Simulation summary

When AgIn<sub>5</sub>Te<sub>8</sub> (P-42m) (temperature: 300) is calculated with Boltzmann equation in PET-OMat, on a structure that the potential relaxed and DFT didn't, the coherence (tunnelling) conductivity normalised to total κ<sub>L</sub> at 300 K (BTE, MLIP force constants) is 6 %, the 4ph share of the total scattering rate of heat-carrying phonons at 300 K (phonon BTE with an ML potential) is 19 % and the phonon mean free path at 50% cumulative lattice thermal conductivity at 300 K (BTE, machine-learning potential) is 44.6 nm.
We ran Boltzmann equation in PET-MAD, on a structure that the potential relaxed and DFT didn't on As<sub>2</sub>CdK<sub>4</sub> (R-3m) (temperature: 300) and found that its coherence (tunnelling) conductivity normalised to total κ<sub>L</sub> at 300 K (BTE, MLIP force constants) is 11 %, its 4ph share of the total scattering rate of heat-carrying phonons at 300 K (phonon BTE with an ML potential) is 11 % and its phonon mean free path at 50% cumulative lattice thermal conductivity at 300 K (BTE, machine-learning potential) is 14.4 nm.
We ran Boltzmann equation in PET-MAD, on a structure that the potential relaxed and DFT didn't on PtSeSn (Pca2<sub>1</sub>) (temperature: 300) and found that its coherence (tunnelling) conductivity normalised to total κ<sub>L</sub> at 300 K (BTE, MLIP force constants) is 1 %, its 4ph share of the total scattering rate of heat-carrying phonons at 300 K (phonon BTE with an ML potential) is 3 % and its phonon mean free path at 50% cumulative lattice thermal conductivity at 300 K (BTE, machine-learning potential) is 118.0 nm.
When CuKO<sub>2</sub> (Cmcm) (temperature: 300) is calculated with Boltzmann equation in PET-MAD, on a structure that the potential relaxed and DFT didn't, the coherence (tunnelling) conductivity normalised to total κ<sub>L</sub> at 300 K (BTE, MLIP force constants) is 7 %, the 4ph share of the total scattering rate of heat-carrying phonons at 300 K (phonon BTE with an ML potential) is 19 % and the phonon mean free path at 50% cumulative lattice thermal conductivity at 300 K (BTE, machine-learning potential) is 5.1 nm.